According to PBEsol, the neutral O self-interstitial (O_i) in trigonal BiRh2Ba3O9 (P-3m1) (30-atom simulation cell, with respect to the elemental phases) (remark: doubtful) has a formation energy of 0.77 eV.
At the r²SCAN+rVV10 with HSE06 band edges level, the Pna21 CdP2(010)/I-42m Zr3GeO8(001) heterojunction shows a valence offset (film less substrate) of 4.38 eV and a conduction offset (film less substrate) of 0.79 eV.
At the r2SCAN level, monoclinic SnCa2O2S2 (C2/m) shows a quadrupole coupling size (S) of 12.5 MHz and a highest NQR line (S) of 6.33 MHz.
At the r2SCAN level, perovskite ZrCaS3 (Pnma) shows a rms displacement at 298 K (S, a) of 0.094 Å, a rms displacement at 298 K (S, b) of 0.102 Å and a rms displacement at 298 K (S, c) of 0.100 Å.